Calculated properties

| Crystal | Space group | Functional | Unit cell volume (12 atoms) [Å³] |
|---|---|---|---|
| MnGeO4 | Cmmm | r²SCAN | 111.2 |